DFT results

compound  space group  functional  result
bismuth bromide  #148  MACE-MPA-0+D3(BJ) (machine-learned potential)  cell volume (hexagonal axes, Z = 6) 851.6 Å³
La4TlCoO8  Cmmm  PBE+U  cell volume (28 atoms) 443.8 Å³; volume per atom 15.85 Å³